DFT results

Within DFT-HSE06, ordered Ba₀.₈Ca₀.₂Te (space group I4/mmm, no. 139) (+1.6% equibiaxial strain in (110)) is found to have a lowest zone-center optical phonon frequency (negative if imaginary) of 21.91 cm^-1.

Within HISS, KNa₂H₃ (space group Immm, no. 71) is found to have a calculated bandgap energy of 4.5 eV.